We ran PBE+U on Rb2Ni3ZrF12 [R-3m] and found that its cell volume V (hexagonal axes) is 906.1 Å³ and its number of formula units Z is 3. When Ti7Mn2Cu3O2 [Imma] is calculated with r²SCAN, the cell volume V (56 atoms) is 730.2 Å³.